First-principles data

DFT (r2SCAN) gives ScBN2 in C2/m a unit cell volume of 148.6 Å³ and a number of formula units Z of 4.

DFT (LDA) gives SrCd3Ga2 in P6/mmm, No. 191 a unit cell volume (Z = 1) of 131.2 Å³.

EAM (force field) gives Ti2CoCu in P4mm, No. 99 a cell volume V of 58.02 Å³ and a number of atoms in the cell of 4.

PET-OMAD-S (machine-learned potential) predicts that zinc-blende GaAs in F-43m has a unit cell volume of 181.7 Å³ and a number of atoms in the cell of 8.

PET-OMat-S (machine-learned potential) gives IrCo4 in I4/m, No. 87 a unit-cell volume (Z = 2) of 116.8 Å³.

DFT (LDA) predicts that Mg2Si2PSb2As in C2 has a volume of the unit cell (16 atoms) of 402.4 Å³ and a volume per atom of 25.15 Å³.

DFT-PBE predicts that Nb2CAl in R-3m, No. 166 has a unit cell volume (hexagonal axes, Z = 3) of 178.9 Å³ and a volume per atom of 14.91 Å³.

DFT-PBEsol predicts that LaZnGa in P63/mmc, No. 194 has a volume of the conventional unit cell (6 atoms) of 134.6 Å³.

DFT (r2SCAN) predicts that MoCo3Al2 in P4/mmm, No. 123 has a cell volume V (6 atoms) of 70.13 Å³.

r²SCAN+rVV10 predicts that YCu2Sb2O4S2 in I4/mmm, No. 139 has a cell volume V (Z = 2) of 328.5 Å³.

DFT (r2SCAN) gives BeCdSSe in Pmc21, No. 26 a cell volume of 166.6 Å³ and a number of atoms in the cell of 8.

DFT (r2SCAN) gives LaNi2Zn in R-3m, No. 166 a volume of the conventional unit cell (hexagonal axes, Z = 3) of 215.6 Å³.